Task: estimate the r²SCAN result for tin-119 Mössbauer spectra of La2YSn7 in Cmmm, orthorhombic.
Answer: mean isomer shift against CaSnO3 or SnO2 2.28 mm/s

Task: estimate the r²SCAN result for the 119Sn Mössbauer spectrum of Ni20Sn3B6 in Fm-3m.
Answer: mean isomer shift against CaSnO3 or SnO2 1.17 mm/s

Task: estimate the r²SCAN result for tin-119 Mössbauer spectra of Sr4AlSn8 in Pmm2, orthorhombic.
Answer: mean isomer shift against CaSnO3 or SnO2 2.28 mm/s

Q: What does r²SCAN give for tin-119 Mössbauer spectra of Mg4PtSn3 in P4/mmm, tetragonal?
A: The mean isomer shift against CaSnO3 or SnO2 is 2.42 mm/s.

Task: estimate the r²SCAN+rVV10 result for tin-119 Mössbauer spectra of LaSn3Se6 in P21/m, monoclinic.
Answer: mean isomer shift against CaSnO3 or SnO2 2.62 mm/s

Q: What does r²SCAN give for the 119Sn Mössbauer spectrum of Ca5Al2Sn5 in C2/m?
A: The mean isomer shift against CaSnO3 or SnO2 is 2.02 mm/s.

Q: What does r²SCAN give for the 119Sn Mössbauer spectrum of Y2Co3Sn5 in Cmc21?
A: The mean isomer shift against CaSnO3 or SnO2 is 1.82 mm/s.

Task: estimate the r²SCAN result for the 119Sn Mössbauer spectrum of TiTaSnC in P-6m2.
Answer: mean isomer shift against CaSnO3 or SnO2 1.95 mm/s

Q: What does r²SCAN give for tin-119 Mössbauer spectra of Ti12CuSn3 in Pmmm, orthorhombic?
A: The mean isomer shift against CaSnO3 or SnO2 is 1.52 mm/s.

Q: What does r²SCAN give for tin-119 Mössbauer spectra of CrPd15Sn4 in P4/mmm, tetragonal?
A: The mean isomer shift against CaSnO3 or SnO2 is 1.69 mm/s.

Q: What does r²SCAN give for tin-119 Mössbauer spectra of Ca2Rh3PtSn4 in P-4m2, tetragonal?
A: The mean isomer shift against CaSnO3 or SnO2 is 1.67 mm/s.

Q: What does r²SCAN give for tin-119 Mössbauer spectra of La2MgRh3Sn4 in P-4m2, tetragonal?
A: The mean isomer shift against CaSnO3 or SnO2 is 1.69 mm/s.

Task: estimate the r²SCAN result for tin-119 Mössbauer spectra of MgPt2Sn2 in Pmmn, orthorhombic.
Answer: mean isomer shift against CaSnO3 or SnO2 1.73 mm/s